Computed values

PBEsol+DMFT at 600 K, paramagnetic run on Cu2SiO4 (Fddd) finished: maximum DMFT instantaneous local moment √⟨m_z²⟩ = 0.95 Bohr magnetons, maximum persistent local magnetic moment along one axis in the paramagnetic state (DMFT) = 0.90 Bohr magnetons